First-principles data

formula, space group, functional, remark, result
trigonal Ba₂SrI₆, P3̄, r2SCAN+rVV10, -, magnetic moment 0.00 μB per formula unit
orthorhombic BeCO₃, Cmc2₁, r2SCAN meta-GGA, -, total spin moment 0.00 μB per formula unit
tetragonal Al₃FeCo₂Ni₂, I4mm, DFT (PBEsol), another spin order may be lower, net magnetic moment 4.98 μB per formula unit
orthorhombic TmZr₂Sn, Cmcm, r2SCAN meta-GGA, 4f moments left out, magnetic moment 0.00 μB per formula unit
cubic Ta₁₆W₁₁Os₅, Im3̄m, r2SCAN meta-GGA, -, magnetic moment 0.00 μB per formula unit
tetragonal Fe₂B, -, r2SCAN+rVV10, -, net magnetic moment 4.61 μB/formula unit
MnFeGe2, P21, DFT (PBE), -, magnetic moment 3.06 μB/formula unit
cubic V₂InO₄, Fd3̄m, DFT (PBEsol), not the ground state, magnetic moment 4.56 μB/formula unit
trigonal AuCrSe₂, P3̄m1, r2SCAN+rVV10, another spin order may be lower, magnetic moment 3.03 μB per formula unit
MgCo4Zn3, P4/mmm, optB86b-vdW, another spin order may be lower, net magnetic moment 4.51 μB per formula unit
trigonal PbVCSn, P3m1, DFT-LDA, another spin order may be lower, magnetic moment per formula unit 1.35 μB
CdClF, R-3m, HSE06+D3, -, total magnetic moment 0.00 μB per formula unit
FeIrCl6, P-31m, r2SCAN+U+rVV10, -, total magnetic moment per formula unit 0.00 μB
CaMoO3, Pnma, r2SCAN+U, -, net magnetic moment 0.00 μB per formula unit
tetragonal TiWN₂, P4₁, r2SCAN meta-GGA, -, net moment 0.00 μB/formula unit
cubic BiF₃, Pm3̄m, r2SCAN meta-GGA, -, total magnetic moment per formula unit 0.00 μB
cubic Ba₂RuGaO₆, Fm3̄m, r2SCAN meta-GGA, not the ground state, total spin moment 3.0 μB per formula unit
Tl-1212 TlBa₂YCu₂O₇, -, r2SCAN+rVV10, -, magnetic moment per formula unit 0.00 μB
rhombohedral Ti₇Ru₅Os₄Sb₄, R3m, r2SCAN meta-GGA, -, net moment 0.00 μB/formula unit
tetragonal YCo₉Si₄, I4/mcm, r2SCAN meta-GGA, -, magnetic moment 10.05 μB per formula unit
orthorhombic B₃O₃N, Pmc2₁, r2SCAN meta-GGA, -, net magnetic moment 0.00 μB/formula unit
rhombohedral K₃La₃PuO₈, R3̄m, r2SCAN meta-GGA, -, magnetic moment 4.00 μB/formula unit
Ti2CrRh, P4/mmm, r2SCAN meta-GGA, the magnetic order is undecided, total magnetic moment 0.8 μB/formula unit
trigonal SrCd₂O₃, P3̄m1, HSE06 hybrid DFT, -, total spin moment 0.00 μB/formula unit
K3SnPo3, P21/c, r2SCAN+rVV10, -, total spin moment 0.00 μB/formula unit
α-BeSO₄, -, r2SCAN+rVV10, -, total magnetic moment per formula unit 0.00 μB
CsNbMoO6, Ima2, r2SCAN meta-GGA, -, total magnetic moment 0.00 μB per formula unit
cubic Ba₂InSbO₆, Fm3̄m, r2SCAN meta-GGA, -, net moment 0.00 μB/formula unit
Y12MnCo4Pb, Immm, r2SCAN meta-GGA, -, net moment 0.00 μB/formula unit
tetragonal TaRhZn, I4mm, r2SCAN meta-GGA, -, magnetic moment per formula unit 0.00 μB
orthorhombic HfZnAl, Imma, DFT (PBEsol), -, magnetic moment per formula unit 0.00 μB
tetragonal Ta₄NbGeB₂, I4/mcm, r2SCAN meta-GGA, -, total spin moment 0.00 μB per formula unit